Simulation summary

HSE06 hybrid DFT predicts that Co$_{5}$Ni$_{3}$Pd$_{2}$ (Amm2, No. 38) (remark: doubtful: it includes the strain energy of another functional's geometry) has an E$_{form}$ of -0.1 eV per atom.
r²SCAN+rVV10 gives Rb$_{2}$SrMn$_{4}$P$_{4}$ (Amm2, No. 38) an E$_{form}$ of -0.8 eV per atom.